{"compound": "amorphous Si64Sc27Y9 oxide", "method": "HSE06 hybrid DFT", "remark": "a learned potential made the glass", "computed Eg including tail states [eV]": 5.866}
{"compound": "amorphous Si0.64Al0.31Y0.05O1.392N0.285", "method": "HSE06 hybrid DFT", "remark": "a learned potential made the glass", "computed Eg including tail states [eV]": 4.835}
{"compound": "amorphous 58SiO2-42MgO (mol%)", "method": "HSE06 hybrid DFT", "remark": "a learned potential made the glass", "computed Eg including tail states [eV]": 5.392}